Calculated properties

Within r²SCAN with HSE06 band edges, C on O's site in ZnO (F-43m) is found to have a transition level above valence band (+1/0) of 1.29 eV, a transition level above valence band (0/-1) of 2.28 eV and a transition level below conduction band (0/-1) of 0.12 eV.